First-principles data

Pt₂S₃Se₅Ti₂ (Pm, No. 6) by rVV10 → cell volume (12 atoms) 257.6 Å³
Mg₃Se₂Te (Imm2, No. 44) by DFT (PBEsol) → volume of the conventional unit cell 340.4 Å³, number of atoms in the cell 12
HfSe₂Te₂Ti (P2/m, No. 10) by MACE-MPA-0 (machine-learned potential) → conventional cell volume 170.6 Å³, number of formula units Z 1
Br₂IW (Amm2, No. 38) by HSE06+D3 → cell volume 471.5 Å³, number of formula units Z 4
Ti2TaNb7Te16 (P-6m2) by r2SCAN+rVV10 → conventional cell volume (26 atoms) 665.9 Å³, volume per atom 25.61 Å³
AlGaIn₂Se₄ (P1, No. 1) by PET-OMAD-S (machine-learned potential) → volume of the unit cell 206.1 Å³, number of formula units Z 1
LiHCO3·H2O (Pc) by r2SCAN+rVV10 → cell volume (Z = 2) 148.0 Å³
BaMgZn2 (R3m) by HISS → cell volume (hexagonal axes) 339.0 Å³, number of atoms in the cell 12
HfMoN₄Sr₂ (C2/m, No. 12) by SevenNet-l3i5 (machine-learned potential) → unit cell volume 220.9 Å³, number of formula units Z 2
AuPtSr₄ (P1̄, No. 2) by DFT (PBEsol) → volume of the conventional unit cell (Z = 1) 234.1 Å³
Ta2W3CrN6 (C2/m) by BEEF-vdW → unit cell volume 244.9 Å³, number of atoms in the cell 24
PPbPd₅ (P4/mmm, No. 123) by PET-OMAD-S (machine-learned potential) → volume of the unit cell (7 atoms) 110.1 Å³, volume per atom 15.73 Å³
niobium tin carbide MAX phase by vdW-DF3-opt2 → unit-cell volume (8 atoms) 126.4 Å³, volume per atom 15.80 Å³
Bi₄Pt₃S₂ (P31m, No. 157) by r2SCAN+rVV10 → cell volume V (Z = 1) 213.4 Å³, volume per atom 23.71 Å³
MoPt3 (I4/mmm) by r2SCAN meta-GGA → volume of the conventional unit cell (Z = 2) 121.4 Å³, volume per atom 15.18 Å³
S₃Se₅ (P1, No. 1) by r2SCAN+D3(BJ) → volume of the unit cell (Z = 1) 219.5 Å³
BN₂Zr₄ (C2/m, No. 12) by r2SCAN meta-GGA → conventional cell volume 207.3 Å³, number of formula units Z 2
Co₂InLa₁₀Sn (I4/mmm, No. 139) by DFT (PBEsol) → volume of the conventional unit cell (28 atoms) 784.6 Å³, volume per atom 28.02 Å³
cubic Laves phase Fe₂Hf by DFT (PBEsol) → cell volume 326.2 Å³, number of formula units Z 8
CuGaSSe (I2₁2₁2₁, No. 24) by r2SCAN meta-GGA → conventional cell volume 322.2 Å³, number of atoms in the cell 16
La₃Rh₂ (R3̄, No. 148) by r2SCAN meta-GGA → volume of the unit cell (hexagonal axes) 1194 Å³, number of atoms in the cell 45, volume per atom 26.53 Å³
CuVOF4 (P21/c) by PBE+U → unit cell volume (28 atoms) 350.6 Å³
MoNi2Al (P4/mmm) by DFT (PBEsol) → unit cell volume 48.67 Å³, number of formula units Z 1
Co₆Ge₅Ti (Cmmm, No. 65) by HSEsol → volume of the conventional unit cell (Z = 2) 287.5 Å³